{"formula": "KLi2AcCl6", "sg": "R3", "xc": "r2SCAN+rVV10", "computed lowest direct bandgap including spin-orbit interaction [eV]": 5.44}
{"formula": "cubic cesium tin bromide", "sg": "Pm-3m, cubic", "xc": "r2SCAN+rVV10", "computed lowest direct bandgap including spin-orbit interaction [eV]": 0.09}
{"formula": "PbIrLiH6", "sg": "F-43m, cubic", "xc": "r²SCAN", "computed lowest direct bandgap including spin-orbit interaction [eV]": 2.15}
{"formula": "AcTlOBr2", "sg": "P4/nmm, tetragonal", "xc": "r2SCAN+rVV10", "computed lowest direct bandgap including spin-orbit interaction [eV]": 2.43}
{"formula": "barium hexafluoroplatinate", "sg": "R-3, rhombohedral", "xc": "r²SCAN", "computed lowest direct bandgap including spin-orbit interaction [eV]": 3.05}